Calculated properties

| formula | space group | functional | result |
|---|---|---|---|
| CuV2O6 | C2/m | BLYP | volume of the conventional unit cell (Z = 2) 241.6 Å³; volume per atom 13.42 Å³ |
| W3Ta3PtAg | Pmmm | DFT (PBEsol) | volume of the conventional unit cell 130.7 Å³; number of formula units Z 1 |
| AlB2-type tungsten diboride | - | TM | volume of the conventional unit cell 26.13 Å³; number of formula units Z 1 |
| SiSe | P21/c | HSE06+D3 | volume of the conventional unit cell (Z = 4) 186.2 Å³ |
| Sn2Si3O10 | C2 | DFT (r2SCAN) | volume of the conventional unit cell 781.2 Å³; number of formula units Z 2 |
| Mo5Ru3Ni2 | Cm | DFT (r2SCAN) | volume of the conventional unit cell 279.8 Å³; number of formula units Z 2; volume per atom 13.99 Å³ |
| ScAlN2 | P-4m2 | AM05 | volume of the conventional unit cell 49.26 Å³; number of formula units Z 1; volume per atom 12.31 Å³ |
| NaCl-type sodium iodide | - | PET-OMAD-S (machine-learned potential) | volume of the conventional unit cell (8 atoms) 263.2 Å³; volume per atom 32.90 Å³ |